First-principles data

[r2SCAN with HSE06 band edges] KNa2BO3 [Pmmn], F on O's site, site 2b at 0.25 0.75 0.96: no-phonon line energy for hole trapping by the defect in charge state 0 = 3.95 eV, Franck–Condon shift for hole capture at charge 0 = 2.92 eV, mean phonon energy E_ph for capture of a hole by the 0 charge state = 73 meV, Huang–Rhys factor S (lower bound, hole capture, q = 0) = 39.7, classical activation energy for non-radiative capture of a hole by the defect with charge 0 = 0.09 eV
[r2SCAN+rVV10] AuCu3-type TmIn3 (111)/rhombohedral GeSb2Te4 (0001) junction: shortest distance across the interface = 3.05 Å
[r²SCAN] tetragonal CaIr2Sb2 (calcium iridium antimonide) [P4/nmm, #129]: unscreened Drude plasma frequency ħω_p = 3.80 eV, minimum unscreened plasma energy over polarizations = 2.40 eV, energy of the lowest plasmon mode = 17.32 eV, −ε′/ε″ (633 nm) = 0.29, solar absorptance α_s (opaque) = 46 %, daylight transmittance of a 10 nm film = 40 %
[HSE] InGaAl2N4 [Amm2], neutral In vacancy, 32-atom cell: computed energy separation between the highest filled and lowest empty states = 0.805 eV, net spin magnetization integrated over the cell = 3 μB, largest atomic spin magnetic moment = 0.552 μB
[r2SCAN shifted to the HSE06 gap] Ba2PuO2(AsO4)2 [C2/m]: RI at 589 nm (along b) = 1.76, RI (589 nm, ⊥ bc plane) = 1.78, index of refraction along c at a wavelength of 589 nm = 1.87
[SOGGA] tetragonal Sr2CaGaN3 (strontium calcium gallium nitride) [P4/mmm, #123]: minimum optical phonon frequency ω_min at the Γ point (imaginary modes negative) = 76.64 1/cm
[r2SCAN+rVV10] Rb2SiOS2 [C2/m]: m_h* (11° from a) = 5.1 mₑ, effective hole mass parallel to b = 9.6 mₑ, hole effective mass at 11 degrees from the direction perpendicular to the ab plane = 11 mₑ
[r²SCAN] rhombohedral LaNi4ZnGa2 intermetallic [R-3m, #166]: optical reflectivity R at 450 nm = 51 %, optical reflectivity R at 550 nm = 60 %, optical reflectivity R at 633 nm = 63 %, optical reflectivity R at 650 nm = 63 %
[r2SCAN + spin-orbit coupling] BaMg2P2 [P-3m1], holes: Seebeck coefficient at 900 K and a carrier concentration of 1e+18 cm⁻³ = 741 μV/K, Seebeck coefficient at 900 K and a carrier concentration of 1e+19 cm⁻³ = 545 μV/K, Seebeck coefficient at 900 K and a carrier concentration of 1e+20 cm⁻³ = 349 μV/K, Seebeck coefficient at 900 K and a carrier concentration of 1e+21 cm⁻³ = 172 μV/K
[r²SCAN] triclinic Gd4Al4O11 (gadolinium aluminum oxide) [P1, #1]: Curie–Weiss temperature = -7.3 K
[r2SCAN+rVV10 with HSE06 band edges] tetragonal BaSrTi2O6 (110) [perovskite (100)] with an anti-Ruddlesden-Popper Ca4P2O (110) overlayer: ΔE_v (Ca4P2O relative to BaSrTi2O6) = 2.80 eV, ΔE_c (Ca4P2O relative to BaSrTi2O6) = 1.53 eV
[r2SCAN shifted to the HSE06 gap] Sc6UO12 [R-3]: refractive index at 589 nm (E ⊥ c) = 2.12, index of refraction along c at a wavelength of 589 nm = 2.06
[r2SCAN+rVV10] monoclinic C13H10CuN2O4 [P21, #4]: effective mass of electrons = 11.00 mₑ
[a fit to the RPA's screening (on r2SCAN's bands)] CuBSeS [Cc]: range-separation parameter of the model dielectric function = 1.35 Å⁻¹
[r2SCAN+rVV10] orthorhombic BaGa2Te4 (barium gallium telluride) [Cccm, #66]: mean on-site interatomic force constant (IFC) for Ba = 54 N/m, mean on-site interatomic force constant (IFC) for Ga = 123 N/m, mean on-site interatomic force constant (IFC) for Te = 93 N/m
[r2SCAN and HSE06] NaGdMgWO6 [P21]: static dielectric constant κ = 16.3
[r²SCAN] tetragonal Ti4GeSi [P4/mcc, #124]: E_f = -0.66 eV per atom
[HSE06 + spin-orbit coupling] monoclinic Ta3O6N [Cm, #8], mobile holes (h⁺): Seebeck coefficient at 600 K and a carrier concentration of 1e+18 cm⁻³ = 711 μV/K, Seebeck coefficient at 600 K and a carrier concentration of 1e+19 cm⁻³ = 513 μV/K, Seebeck coefficient at 600 K and a carrier concentration of 1e+20 cm⁻³ = 314 μV/K, Seebeck coefficient at 600 K and a carrier concentration of 1e+21 cm⁻³ = 113 μV/K
[r2SCAN+rVV10] In0.933Ru0.067Sb [F-43m, #216], chemically disordered alloy: average nearest-neighbor distance d(In–Sb) = 2.83 Å, average nearest-neighbor distance d(Ru–Sb) = 2.54 Å
[r²SCAN] hexagonal SrIrAl9 intermetallic [P63/mmc, #194]: DOS at E_F with SOC = 0.33 per eV per atom
[PET-MAD-S 1.6+D3(BJ) (machine-learned potential)] orthorhombic PNCl2 [Cmc21, #36]: E_f = -0.77 eV per atom [lab value: P3N3Cl6 (Pnma): formation enthalpy = -194.1 kcal/mol (relative to white phosphorus)]
[r2SCAN+rVV10 with HSE06 band edges] orthorhombic BaYCuSe3 (barium yttrium copper selenide) [Cmcm, #63], nitrogen substitutional on selenium (N_Se), on the 4c site with fractional coordinates (0, 0.93, 0.25) (remark: further charges may be stable): unpaired-electron count n_unp at a net charge of 0 = 1, unpaired-electron count n_unp at a net charge of -1 = 0.00
[r²SCAN] hexagonal MgNi3Si2 (magnesium nickel silicide) [P6/mmm, #191]: optical reflectivity R at 450 nm = 46 %, optical reflectivity R at 550 nm = 58 %, optical reflectivity R at 633 nm = 60 %, optical reflectivity R at 650 nm = 59 %
[PET-OMat-S (machine-learned potential)] orthorhombic MnNi5Ga6 intermetallic [Immm, #71] (remark: not the ground state; without LO-TO splitting): highest Γ-point phonon frequency = 256 1/cm
[HSE] α-Al2O3 [R-3c], Ca on Al's site next to Mg on Al's site (remark: shallow levels aren't counted): lowest stable charge state = -2 e
[r²SCAN] tetragonal CsNiRhGe2 (cesium nickel rhodium germanide) [I-4m2, #119]: theoretical density = 6.14 g cm⁻³, energy relative to competing phases = 42 meV per atom, energy of cohesion = 4.04 eV per atom, Fermi-level density of states = 0.20 per eV per atom
[GGA-PBEsol] Cd6TeS4Se [Cm]: effective mass of electrons = 0.08 mₑ
[r²SCAN] stannite Cu2ZnSnS4: computed lowest direct band-gap energy E_dir = 0.335 eV
[r2SCAN+U] tetragonal MnZrTaO6 (manganese zirconium tantalum oxide) [P42nm, #102]: Curie–Weiss temperature = -26 K
[r2SCAN+rVV10] cubic Sr3P2 (strontium phosphide) [Ia-3, #206], absolute temperature 300 K: lattice thermal conductivity κ_L = 2.7 W m-1 K-1, lattice thermal conductivity κ_l in the absence of isotopic disorder = 3.0 W m-1 K-1, lattice thermal conductivity κ_L for 100 nm grains = 1.7 W m-1 K-1, lattice component of thermal diffusivity = 2.5 mm²/s, constant-volume heat capacity = 1.10 MJ/(m³ K), heat-capacity-weighted phonon–phonon linewidth in per cent of frequency = 1.3
[r2SCAN shifted to the HSE06 gap + spin-orbit coupling] scheelite-type LiBiMo2O8 [I-4, #82]: refractive index at 589 nm (E ⊥ c) = 2.46, index of refraction along c at a wavelength of 589 nm = 2.34
[DFT-LDA] trigonal CMo2 [P-3m1, #164]: electronic density of states near the Fermi level (within about 0.4 eV) = 0.536 states/eV per atom